First-principles data

Crystal & Symmetry & System & Theory & Remark & Result \\
\hline
C15 YbCo$_{2}$ & - & - & SOGGA & doubtful & lowest optical phonon at the zone centre (negative if imaginary) 113.0 cm⁻¹ \\
ordered In$_{0.4}$Ga$_{0.6}$N & Imm2, #44 & - & PBEsol & - & lowest optical phonon at the zone centre (negative if imaginary) 90.03 cm⁻¹ \\
delta1-MoN & - & - & HSE06 & - & lowest optical phonon at the zone centre (negative if imaginary) 518.2 cm⁻¹ \\
ScPOTeSe2 & P1 & - & r²SCAN & - & lowest optical phonon at the zone centre (negative if imaginary) 60.38 cm⁻¹ \\
BaPdCuGa & R3m, #160 & - & r²SCAN & - & lowest optical phonon at the zone centre (negative if imaginary) 46.73 cm⁻¹ \\
CuIn & P6/mmm, #191 & - & PBEsol & - & lowest optical phonon at the zone centre (negative if imaginary) 56.61 cm⁻¹; resistivity from phonons at 300 K (in the basal plane) 9.608 μΩ cm; resistivity from phonons at 300 K (along c) 7.361 μΩ cm; electron-phonon coupling constant λ 0.331; electrons' mean free path at 300 K 13.54 nm \\
NaSrAlF$_{6}$ & P312, #149 & - & optB88-vdW & - & lowest optical phonon at the zone centre (negative if imaginary) 13.54 cm⁻¹ \\
MoPtNi$_{2}$ & Pmm2, #25 & - & MACE-MPA-0 (machine-learned potential) & - & lowest optical phonon at the zone centre (negative if imaginary) 91.55 cm⁻¹ \\
HgPtCl6 & C2/m & - & rVV10 & - & lowest optical phonon at the zone centre (negative if imaginary) 43.78 cm⁻¹ \\
AgFeSb & P4/nmm, #129 & - & PET-OMat-S (machine-learned potential) & - & lowest optical phonon at the zone centre (negative if imaginary) 59.76 cm⁻¹ \\
SrHfV$_{2}$O$_{8}$ & P$\bar{3}$m1, #164 & - & r²SCAN & - & lowest optical phonon at the zone centre (negative if imaginary) -49.98 cm⁻¹; mean electronic relative permittivity 3.679; long-wavelength refractive index (mean over directions) 1.918; birefringence (extraordinary less ordinary index) -0.082 \\
Ca$_{10}$CuAg & I4/mmm, #139 & ε$_{biax}$ = -2.4% in the (110) plane & PET-OMat-S (machine-learned potential) & - & lowest optical phonon at the zone centre (negative if imaginary) 45.79 cm⁻¹ \\